Computed values

formula, theory, energy above hull [meV/atom], cohesive energy [eV/atom], states at Fermi level [per eV per atom], unenhanced Sommerfeld coefficient [mJ/(mol K²)], density [g/cm³], formation energy with spin-orbit coupling [eV/atom], experiment
naldrettite (Pd2Sb), DFT-r2SCAN, 0.0, 4.03, 0.24, 1.68, 10.53, -0.437, "density = 10.694 g/cm³ (naldrettite, calculated from X-ray cell)"